First-principles data

Crystal; Symmetry; Functional; Result
lithium zirconium nitride; P3̄m1; DFT (r2SCAN); "average atomic basin volume of lithium from Bader analysis 3.0 Å³; average atomic basin volume of zirconium from Bader analysis 10.8 Å³; average atomic basin volume of nitrogen from Bader analysis 16.9 Å³"
Cs2AcPuO6; Fm-3m; DFT (r2SCAN); cell volume per atom 18.6 Å³/atom